- Sc5TiRu6 (space group Immm), Mössbauer hyperfine parameters of 99Ru: r2SCAN ⟨δ⟩ relative to Ru metal -0.09 mm/s
- Co2(TeO3)F2 (space group Pnma): HSE06 max abs(m) in Co atomic spheres 2.63 μB
- AgCuPO4 (space group I-4): r²SCAN+U E_f -1.56 eV per atom
- SiGe2S6 (space group Fdd2): r2SCAN static dielectric constant ε0 6.0